First-principles data

r2SCAN+rVV10 run on LiNb₂Se₄ in Pnnm finished: volume of the conventional unit cell (Z = 2) = 282.2 Å³, volume per atom = 20.16 Å³
DFT-LDA run on Sn₅C₄Ge in R3m finished: unit cell volume (hexagonal axes) = 538.2 Å³, number of formula units Z = 3, volume per atom = 17.94 Å³